{"formula": "Tl2VO3", "sg": "Pm", "case": "temperature: 300", "xc": "Boltzmann equation in PET-OMat, on a structure that the potential relaxed and DFT didn't", "remark": "without scattering by spins", "lattice contribution to the thermal conductivity along b at room temperature (Boltzmann transport, ML interatomic potential) [W m-1 K-1]": 1.17, "lattice contribution to the c-axis thermal conductivity at room temperature from Boltzmann transport theory with a machine learning potential (MLP) [W m-1 K-1]": 0.67}
{"formula": "Ge2Te3", "sg": "P-31m, trigonal", "case": "temperature: 300", "xc": "Boltzmann equation in PET-MAD, on a structure that the potential relaxed and DFT didn't", "remark": "without scattering by electrons", "lattice contribution to the thermal conductivity along b at room temperature (Boltzmann transport, ML interatomic potential) [W m-1 K-1]": 2.86, "lattice contribution to the c-axis thermal conductivity at room temperature from Boltzmann transport theory with a machine learning potential (MLP) [W m-1 K-1]": 0.80}
{"formula": "tungsten beryllium carbide W2Be2C3", "sg": "P6_3/mmc, hexagonal", "case": "temperature: 300", "xc": "Boltzmann equation in PET-MAD, on a structure that the potential relaxed and DFT didn't", "remark": "without scattering by electrons; metallic, and in good metals electrons carry most of the heat; the lattice part leaves out scattering by electrons, so may be too high", "lattice contribution to the thermal conductivity along b at room temperature (Boltzmann transport, ML interatomic potential) [W m-1 K-1]": 86.32, "lattice contribution to the c-axis thermal conductivity at room temperature from Boltzmann transport theory with a machine learning potential (MLP) [W m-1 K-1]": 28.76}